| Crystal | Symmetry | Theory | Remark | Result |
|---|---|---|---|---|
| Al₂InKO₄ | P2₁3, no. 198 | r2SCAN meta-GGA | - | cell volume V 486.4 Å³; number of formula units Z 4; volume per atom 15.20 Å³ |
| BiO₆PPb | P312, no. 149 | SevenNet-0 (machine-learned potential) | - | cell volume V (9 atoms) 126.9 Å³ |
| Ca₃GeS | Imma, no. 74 | r2SCAN meta-GGA | - | cell volume V (Z = 4) 568.5 Å³; volume per atom 28.43 Å³ |
| ClI₃K₄ | Im3̄m, no. 229 | PET-OMat-S (machine-learned potential) | - | cell volume V 612.7 Å³; number of formula units Z 2; volume per atom 38.29 Å³ |
| CrO₆Pr₂ | C2/c, no. 15 | r2SCAN meta-GGA | - | cell volume V 498.2 Å³; number of formula units Z 4 |
| Bi₆NaZn | R3̄m, no. 166 | r2SCAN meta-GGA | - | cell volume V (hexagonal axes, 48 atoms) 1617 Å³ |
| C₃Ti₄ | R3̄m, no. 166 | HSE06 hybrid DFT | - | cell volume V (hexagonal axes) 238.4 Å³; number of atoms in the cell 21 |
| GeSiTi | C2/m, no. 12 | DFT-LDA | - | cell volume V (24 atoms) 347.0 Å³ |
| hcp yttrium | P6₃/mmc, no. 194 | rev-vdW-DF2 | - | cell volume V (2 atoms) 63.72 Å³; volume per atom 31.86 Å³ |
| Br₂Cd₃Cl₂F₂ | Fmmm, no. 69 | PET-OMAD-S+D3(BJ) (machine-learned potential) | - | cell volume V 986.4 Å³; number of formula units Z 4 |
| Fe (elemental iron) | Fm3̄m, no. 225 | DFT (PBEsol) | doubtful | cell volume V (4 atoms) 39.42 Å³ |
| Ba₂LaO₆Ta | C2/m, no. 12 | MACE-MPA-0 (machine-learned potential) | - | cell volume V (20 atoms) 332.2 Å³ |